{"formula": "tetragonal La2Rh4CuSb3", "sg": "P-4m2, tetragonal", "xc": "DFT (r2SCAN)", "product of resistivity and electron mean free path along the least favourable axis [×10⁻¹⁶ Ω m²]": 57.7}